Computed values

Task: estimate the r2SCAN meta-GGA result for a (110) film of TiVO4 (about 14 Å thick ({112} on the underlying tetragonal axes), with S for the outermost O).
Answer: ionisation energy 5.6 eV

Q: What does r2SCAN+U give for LaV(PO₄)₂ (C2)?
A: The G is 50.1 GPa, the tensile modulus is 128 GPa, the negative ratio of transverse to axial strain is 0.28, the ρ_calc is 4.18 g/cc, the K is 86.0 GPa and the universal elastic anisotropy index is 0.61.

Task: estimate the optPBE-vdW result for RhCo3Ni2Ga6 (I4/mmm).
Answer: magnetic moment per atom 0.1 μB/atom

Q: What does r2SCAN+rVV10 shifted to the HSE06 gap give for Ba₂CeZrS₆ (P2₁/c)?
A: The calculated optical absorption onset relative to Eg is 0.32 eV, the direct optical absorption onset E_onset at 10 μm⁻¹ is 2.49 eV, the α at 589 nm (direct transitions only) is 0.00 per μm and the η_max of an ideal 0.5 μm thick solar cell (direct transitions only) is 12.5 %.

Q: What does r2SCAN+rVV10 give for La₂GeBr₂ (P3̄m1)?
A: The energy above the convex hull is 0.0 meV per atom, the cohesive energy (E_coh) is 4.83 eV per atom and the ρ_calc is 5.09 g/cc.

Task: estimate the r2SCAN+SOC result for HgBeTe₂ (I4̄2d).
Answer: S_undoped(600 K) with DOS scattering 242 μV/K and S_undoped(900 K) with DOS scattering 170 μV/K

Task: estimate the r2SCAN+SOC result for electron carriers in Sr₃SbN (P6₃/mmc).
Answer: maximum power factor divided by relaxation time at 300 K 9.9 ×10¹⁰ W/(m K² s), maximum power factor divided by relaxation time at 600 K 26 ×10¹⁰ W/(m K² s) and maximum power factor divided by relaxation time at 900 K 43 ×10¹⁰ W/(m K² s)

Task: estimate the r2SCAN+SOC result for Ca2MgAuN (P4/mmm).
Answer: mean density of states in a window of roughly ±0.2 eV centred on EF 0.379 states/eV per atom